First-principles data

Q: What does DFT (PBEsol) give for Hg<sub>6</sub>B<sub>3</sub>O<sub>10</sub>As (R3)?
A: The enthalpy of formation is -1.24 eV per atom.

Task: estimate the DFT (r2SCAN) result for RhCaRbH<sub>6</sub> (F-43m).
Answer: enthalpy of formation -0.47 eV per atom

Q: What does DFT (r2SCAN) give for ThYN<sub>2</sub> (I4<sub>1</sub>/amd)?
A: The enthalpy of formation is -1.82 eV per atom.

Task: estimate the DFT (r2SCAN) result for Cu<sub>4</sub>K<sub>5</sub>O<sub>9</sub> (Immm).
Answer: enthalpy of formation -1.08 eV per atom